- monoclinic Cu1 Se3 Sr1 Y1 (P2_1/m, No. 11): DFT (PBEsol) calculated electronic band gap 0.54 eV
- tetragonal Al3 Pd1 Pt2 (P4/mmm, No. 123), on the lattice of PdNi2Al3: hybrid DFT (HSE06) calculated electronic band gap 0.00 eV
- baddeleyite-type TiO2 (P21/c): hybrid DFT (HSE06) calculated electronic band gap 3.71 eV [lab value: TiO2 (TiO2(B)): band gap 3.0 eV (n-type)]
- rhombohedral Cd3 F6 S1 Sn1 (R3m, No. 160): DFT (r2SCAN) calculated electronic band gap 1.93 eV